crystal; space group; method; result
Sr2LaTaO6; C2/m; DFT-r2SCAN; "volume of the unit cell 303.7 Å³; number of formula units Z 2"
Mo2 Nb1 W1; Cmmm; DFT-PBEsol; unit-cell volume (Z = 2) 127.1 Å³
As1 Ga1 In5 N1 P4; R3; DFT-PBEsol; "unit cell volume (hexagonal axes, Z = 3) 824.9 Å³; volume per atom 22.91 Å³"
Al1 C2 Li1 N4; I4̄2d; B3LYP; "unit cell volume 415.7 Å³; number of atoms in the cell 32; volume per atom 12.99 Å³"
As2 C2 Nb3 Ta1; P3m1; DFT-r2SCAN; "unit cell volume 114.6 Å³; number of formula units Z 1"
brucite (MgH₂O₂); -; r²SCAN+D3(BJ); cell volume V (Z = 1) 38.50 Å³
La2 Mo2 N5; P4/mmm; DFT-r2SCAN; "volume of the unit cell 122.1 Å³; number of formula units Z 1"
Cs1 F6 Na1 Sn1; P3m1; DFT (LDA); unit cell volume (9 atoms) 144.4 Å³
Nb3WMo4; P4/mmm; MACE-MPA-0 (machine-learned potential); unit cell volume (Z = 1) 133.1 Å³
Br2 Cl4 Na2 Te1; I4/mmm; DFT-HSE06; unit cell volume (Z = 2) 540.7 Å³
Ca1 Mn2 P2; P3̄m1; DFT-r2SCAN; unit-cell volume (5 atoms) 88.98 Å³
Co4N; Pm-3m; DFT (LDA); "volume of the unit cell 48.27 Å³; number of formula units Z 1"